Simulation summary

[r²SCAN with spin–orbit coupling] Ga₂AuAgO₄ in P6̄m2, hexagonal: r2SCAN-calculated gap including spin-orbit effects = 0.00 eV
[r²SCAN] CuPt₂Mo in P4/mmm, tetragonal: worst-axis ρ0λ = 10.6 ×10⁻¹⁶ Ω m²
[r²SCAN] Sn₃Mg₂O₈ in C2/m, monoclinic: electron polaron coupling constant α = 1.41, electron polaron binding energy = 105 meV, electron-polaron mass m_pol = 0.42 mₑ, hole–LO-phonon Fröhlich coupling αh = 4.75, polaron binding energy Ep (holes) = 379 meV, average energy of the polar longitudinal-optic modes = 73 meV
[r²SCAN with spin–orbit coupling] GaInSr₂S₅ in Cmc2₁, orthorhombic, electrons in the conduction band: peak relaxation-time-normalized power factor at room temperature = 5.4 ×10¹⁰ W/(m K² s), peak relaxation-time-normalized power factor at 600 K = 16 ×10¹⁰ W/(m K² s), peak relaxation-time-normalized power factor at 900 K = 28 ×10¹⁰ W/(m K² s)
[GGA-PBEsol] Ga₂Ag₂LaSr in P3̄m1, trigonal: lowest zone-center optical phonon frequency (negative if imaginary) = 66.94 cm^-1
[r²SCAN+rVV10] two-layer Sr₂CoO₂Br₂ (remark: this method failed a lab check: normal stiffness): normal stiffness per unit area = 48.0 GPa/nm
[r²SCAN, against HSE06's band edges] ordered Ge₀.₇₅Si₀.₂₅ in P4̄m2, tetragonal, carbon interstitial defect: depth of the donor charge transition level from the CBM = 0.84 eV, EA − EV = 0.66 eV, ionisation energy of the defect's deepest level with respect to the closer band edge = 0.25 eV
[HSE] CsK2BiF6 in R3, on the lattice of CsRb2BiF6: lowest zone-center optical phonon frequency (negative if imaginary) = 44.05 cm^-1
[r²SCAN] Pb₃NiTb₅ in P6₃/mcm, hexagonal: terbium 5d density of states at the Fermi energy per eV per terbium atom = 1.06, nickel 3d density of states at the Fermi energy per eV per nickel atom = 0.44, lead 6s density of states at the Fermi energy per eV per lead atom = 0.016, lead 6p density of states at the Fermi energy per eV per lead atom = 0.23
[PET-OMat-S (machine-learned potential)] Al₇La₂Mg in P4̄m2, tetragonal: lowest zone-center optical phonon frequency (negative if imaginary) = 57.64 cm^-1
[HSE] high-temperature tetragonal NbPO₅: lowest zone-center optical phonon frequency (negative if imaginary) = 50.43 cm^-1
[BEEF-vdW] BaReOs3Si4 in Cm: net magnetization = 0.00 μB/atom